AuCu3-type YPt3 / DFT (r2SCAN) / states at Fermi level with spin-orbit coupling: 0.76 per eV per atom / cohesive energy with spin-orbit coupling: 5.89 eV/atom
Li4 O4 Ta1 (I4/m, no. 87) / DFT (r2SCAN) / states at Fermi level with spin-orbit coupling: 0.03 per eV per atom / cohesive energy with spin-orbit coupling: 5.17 eV/atom
Cu1 Pt1 Rh1 Ta1 (I-4m2, no. 119) / DFT (r2SCAN) / states at Fermi level with spin-orbit coupling: 0.38 per eV per atom / cohesive energy with spin-orbit coupling: 6.05 eV/atom
Nb1 Sn4 V1 (I4/mcm, no. 140) / DFT (r2SCAN) / states at Fermi level with spin-orbit coupling: 0.41 per eV per atom
Ir1 S5 Y6 (C2/m, no. 12) / DFT (r2SCAN) / states at Fermi level with spin-orbit coupling: 0.61 per eV per atom / cohesive energy with spin-orbit coupling: 5.84 eV/atom
Ba3PdIn3Sn2 (P-62m) / DFT (r2SCAN) / states at Fermi level with spin-orbit coupling: 0.58 per eV per atom
Bi3 Sn4 (R-3m, no. 166) / r2SCAN+rVV10 / states at Fermi level with spin-orbit coupling: 0.45 per eV per atom
Ag1 Ga1 Sn2 (P4/mmm, no. 123) / DFT (r2SCAN) / states at Fermi level with spin-orbit coupling: 0.36 per eV per atom